DFT results

formula, symmetry, system, theory, remark, net spin moment [μB per atom]
ReSnS₂Se₂, P3̄m1, -, rev-vdW-DF2, -, 0.1
KSrCu2F8, I-4, -, r²SCAN, -, 0.1
Fe₅Hf, F4̄3m, under 2.5 GPa, optPBE-vdW, -, 1.7
Co8NiPd, P4/m, -, r²SCAN, -, 1.7
PdK₂P₂, Cmcm, -, HSE, -, 0.0
Zn₂Ti₃Hf, P4/mmm, -, r²SCAN, -, 0.1
Fe₄USi₄, I4/m, (001) in-plane biaxial strain of +2.4%, HSE, not the ground state, 0.5
Rb2NbI2Cl4, Fmmm, -, r2SCAN+rVV10, -, 0.0
Zn₃Fe₂Hf₃, P6̄2m, -, r²SCAN, -, 0.4
Ca2CoF6, P21/c, -, r2SCAN+U, -, 0.3
ZnLaSiSb, P2₁, -, r2SCAN+rVV10, -, 0.0
PtNbTi₂N, P4/mmm, -, r²SCAN, -, 0.2
Ga₂Co₄TaMg, P4/mmm, -, DFT-LDA, -, 0.1
CuLaCsO₃, C2/m, -, r²SCAN, -, 0.0
CuLaO₃, Pm3̄m, -, r2SCAN+U, -, 0.0
TiKS₂, R3̄m, -, r²SCAN, -, 0.0